Computed values

r2SCAN+rVV10 run on Tl2HgPaI6 in R3 finished: Pa atomic magnetic moment μ(Pa) = 1.03 μ_B
r2SCAN + spin-orbit coupling run on SiAs4Te7 in P-3m1 (remark: The undoped crystal's own electrons and holes change the coefficient by 10 μV/K or more up to 10¹⁹ per cm³ at 300 K, up to 10²⁰ at 600 K and up to 10²⁰ at 900 K, and the second set's often at heavier doping and lower temperature too. Those values, of which some even have their sign reversed, hang on the gap, and on giving electrons and holes the same relaxation time. r2SCAN usually makes a gap too narrow. HSE06 gives these bands a gap of 0.17 eV) finished: undoped electrical conductivity over relaxation time along the a axis at 300 K = 1.4 ×10¹⁸ per Ω m s
r2SCAN meta-GGA run on Sr5In2Ge in I4/mcm finished: 5s orbital population per In atom (occupied states) = 1.5, occupied In 5s band centre relative to E_F = -5.26 eV, 5p orbital population per In atom (occupied states) = 3.1, occupied In 5p band centre relative to E_F = -1.14 eV, 4s orbital population per Ge atom (occupied states) = 1.8, occupied Ge 4s band centre relative to E_F = -7.39 eV
r2SCAN meta-GGA run on CoIr3 in Imm2 finished: plasma frequency ω_p = 6.06 eV, Fermi-surface rms average of v_F = 5.20 ×10⁵ m/s, ρ_0λ product = 7.47 ×10⁻¹⁶ Ω m², minimum plasma frequency = 5.42 eV, maximum plasma energy ħω_p = 7.12 eV, resistivity–mean free path product along the best axis = 5.97 ×10⁻¹⁶ Ω m²